First-principles data

compound & space group & theory & result \\
\hline
hexagonal NaBeAs & P-6m2, no. 187 & r2SCAN & volume of the unit cell (3 atoms) 56.87 Å³ \\
trigonal NiAg$_{2}$CuIn$_{2}$ & P3m1, no. 156 & r2SCAN & volume of the unit cell (6 atoms) 98.95 Å³ \\